Computed values

Co2(TeO3)F2 in Pnma | r2SCAN+U | calculated density 5.47 g/cm^3 | energy above the lowest-energy combination of other phases -21 meV/atom
Na₄WSe₄S in P2₁ | r2SCAN meta-GGA | calculated density 3.59 g/cm^3 | energy above the lowest-energy combination of other phases 54 meV/atom | cohesive energy E_c 3.49 eV atom⁻¹